r2SCAN predicts that Ti2Cu2GeSi (Pmn21) has a unit cell volume (12 atoms) of 167.8 Å³.
PET-OMat-S (machine-learned potential) predicts that TiNiCuIn (F-43m) has a cell volume of 235.2 Å³ and a number of formula units Z of 4.
optB88-vdW predicts that LaB6 (Pm-3m) has a unit cell volume (Z = 1) of 72.01 Å³.
LAK gives Li3AlP2 (I-42d) a cell volume V (24 atoms) of 387.8 Å³ and a volume per atom of 16.16 Å³.